Computed values

[PET-OMat-S (machine-learned potential)] hexagonal silver aluminum oxide AgAlO2 in P6_3/mmc: cell volume = 90.90 Å³, number of formula units Z = 2
[r²SCAN+rVV10] CuGeAsTe in Pmn21: cell volume = 192.0 Å³, number of atoms in the cell = 8
[HSEsol] orthorhombic Mn3Fe6Si2Ge in Immm (remark: doubtful: the cell isn't fully relaxed): cell volume (24 atoms) = 302.2 Å³, volume per atom = 12.59 Å³
[PBEsol] Li2MgCdBiSb in Pmm2: cell volume (Z = 1) = 149.8 Å³
[HSE06] orthorhombic ordered Zr0.5Ti0.5Ni3 in Cmmm: cell volume = 194.0 Å³, number of atoms in the cell = 16
[r²SCAN] MgCdCo2O4 in Cmmm: cell volume = 166.2 Å³, number of formula units Z = 2
[HSE06] rhombohedral lanthanum zinc palladium oxide La2ZnPdO6 in R-3: cell volume (hexagonal axes, 30 atoms) = 369.0 Å³
[PBEsol] orthorhombic Ca2CdPBi in Cmc2_1: cell volume (20 atoms) = 523.2 Å³, volume per atom = 26.16 Å³
[r²SCAN] SrCaMgGa7 in P-4m2: cell volume = 415.5 Å³, number of formula units Z = 2
[PBEsol] SrZn2P2 in P-3m1: cell volume (5 atoms) = 99.28 Å³
[PET-MAD-S 1.6+D3(BJ) (machine-learned potential)] monoclinic ZnSbS3 in C2/m: cell volume (20 atoms) = 453.6 Å³
[PW91] rhombohedral KNbO3 in R3m: cell volume (hexagonal axes) = 200.1 Å³, number of atoms in the cell = 15, volume per atom = 13.34 Å³
[LDA] rhombohedral ordered Cd0.5Hg0.5Se in R3m: cell volume (hexagonal axes) = 330.2 Å³, number of atoms in the cell = 12
[PET-MAD-S 1.6 (machine-learned potential)] monoclinic Sc5SiSe2S2 in C2/m: cell volume (Z = 2) = 388.4 Å³
[AM05] tetragonal magnesium silver titanium sulfide MgAg2TiS4 in I-4: cell volume (Z = 2) = 354.3 Å³
[r²SCAN+rVV10] tetragonal nickel gallium antimonide Ni5Ga2Sb in I4/mmm: cell volume (Z = 2) = 194.4 Å³